Simulation summary

ScAsS (P3m1); DFT-r2SCAN; cell volume V 201.3 Å³; number of atoms in the cell 9
Mg₂Cd₂STe₃ (Cm); PET-MAD-S 1.6 (machine-learned potential); cell volume V 504.2 Å³; number of atoms in the cell 16; volume per atom 31.51 Å³
ZrPd₂ (Fddd); PET-OMat-S (machine-learned potential); cell volume V (Z = 8) 415.7 Å³; volume per atom 17.32 Å³
Pb₃Ge₂Sn (P3m1); PET-OMAD-S (machine-learned potential); cell volume V (6 atoms) 201.7 Å³
SrLaAgZn (Pm); DFT-PBEsol; cell volume V (4 atoms) 112.5 Å³
HfCu₄Pt (F-43m); DFT-r2SCAN; cell volume V (24 atoms) 317.8 Å³; volume per atom 13.24 Å³
Bi₂CuSn (Pm); DFT-PBEsol; cell volume V 102.1 Å³; number of formula units Z 1
LiZrSn (P6₃/mmc); DFT-r2SCAN; cell volume V (Z = 2) 117.0 Å³
Na5InF8 (C2/m); DFT-r2SCAN; cell volume V 407.7 Å³; number of atoms in the cell 28
hcp Sm (P6₃/mmc); DFT-PBEsol; cell volume V (2 atoms) 68.90 Å³
SrCaMgIn7 (P-4m2); PET-OMat-S (machine-learned potential); cell volume V 579.5 Å³; number of atoms in the cell 20
Sc₄TiN₄ (I4/m); r²SCAN+rVV10; cell volume V (Z = 2) 220.0 Å³
Ga₃AlAs₂PSb (Pm); DFT-PBEsol; cell volume V 187.1 Å³; number of atoms in the cell 8
Pd₆Te₅Se (P-62m); DFT-r2SCAN; cell volume V 254.4 Å³; number of formula units Z 1
Ba₂UCoS₆ (Fm-3m); SevenNet-l3i5 (machine-learned potential); cell volume V 932.0 Å³; number of atoms in the cell 40
Co₃In₂ (P-3m1); TM; cell volume V 77.34 Å³; number of atoms in the cell 5
HfTiTa₂N₄ (P2/m); DFT-PBE; cell volume V 84.81 Å³; number of formula units Z 1; volume per atom 10.60 Å³
full-Heusler LuPd₂Pb; DFT-r2SCAN; cell volume V 310.7 Å³; number of atoms in the cell 16
LaAu2ZnGe2 (P-3m1); DFT-HSE06; cell volume V (6 atoms) 119.8 Å³
Sr₂YTaO₆ (P2₁/c); PBE0; cell volume V 280.6 Å³; number of atoms in the cell 20
HfTi5C3 (P31m); DFT-HSE06; cell volume V (9 atoms) 123.4 Å³
SiTe2 (P-3m1); vdW-DF-cx; cell volume V (Z = 1) 80.37 Å³; volume per atom 26.79 Å³
Mg₃GeO (Pm-3m); DFT-r2SCAN; cell volume V 74.04 Å³; number of atoms in the cell 5
MnMoCl₆ (P1); r²SCAN+U; cell volume V (Z = 1) 211.4 Å³; volume per atom 26.42 Å³
CaI2 (P-3m1); vdW-DF2; cell volume V (Z = 1) 130.9 Å³
KGaO₂ (I-42d); rev-vdW-DF2; cell volume V 243.0 Å³; number of atoms in the cell 16
CdHgZn₃Te₅ (Cm); Stillinger-Weber (force field); cell volume V 609.0 Å³; number of formula units Z 2; volume per atom 30.45 Å³
TiIrZnCu (F-43m); PET-OMAD-S (machine-learned potential); cell volume V (16 atoms) 217.4 Å³
Pd₅PtAg₂ (P2/m); DFT-PBEsol; cell volume V (Z = 1) 120.3 Å³
HfTiZr₄N₂ (C2/m); DFT-PBEsol; cell volume V 272.1 Å³; number of atoms in the cell 16
CaTa₃C₄ (R-3m); DFT-r2SCAN; cell volume V (hexagonal axes, Z = 3) 291.1 Å³
SnGeSi₁₄ (P-4m2); SevenNet-l3i5 (machine-learned potential); cell volume V 342.3 Å³; number of atoms in the cell 16; volume per atom 21.39 Å³